[r2SCAN+rVV10] zinc-blende ZnTe(110) grown on SnSe(100) (Pnma): interfacial work of separation = 0.250 J/m2, shortest film–substrate distance = 3.61 Å, dipole-induced potential shift at the interface = 0.0181 eV
[r2SCAN+rVV10] Fm-3m CeO2(110) on Pnma CaSnO3(100): interfacial work of separation = 1.41 J/m2, shortest film–substrate distance = 2.30 Å, dipole-induced potential shift at the interface = -0.91 eV